First-principles data

Compound	Space group	Functional	mh* along the lightest direction [mₑ]	Hole effective mass in the heaviest direction [mₑ]	Splitting between the top two valence bands at the VBM [eV]	Smallest splitting between the lowest and next conduction bands near the conduction band minimum [eV]	Smallest separation ΔE_min to the next band for near-edge hole states [eV]
MgCN2	R-3m	a calculation of effective masses (r2SCAN on HSE06's structure, without spin-orbit coupling)	1.43	1.69	0.00	3.02	0.00
AgRbTe	No. 51	a calculation of effective masses (r2SCAN on HSE06+D3's structure, without spin-orbit coupling)	0.41	1.30	0.89	0.56	0.55